DFT results

We ran PBEsol on a titanium atom occupying a zirconium lattice site in Hf4ZrCu [P4/mmm, #123] (1 out of 4) and found that its substitution energy is 0.24 eV.

When a vanadium atom occupying a platinum lattice site in CuPtF6 [P-1, #2] (1 out of 6) is calculated with r2SCAN (remark: doubtful: the run may have ended in a false, metastable or unconverged electronic or spin state), the substitution energy is -7.57 eV.

We ran r2SCAN on a platinum atom occupying a copper lattice site in Ti2Ta2Ru3Cu [R3m, #160] (1 out of 4) and found that its substitution energy is -1.00 eV.

When a lead atom occupying a gallium lattice site in La5Ru2Ga [Fmmm, #69] (1 out of 4) is calculated with PBEsol, the substitution energy is -0.33 eV.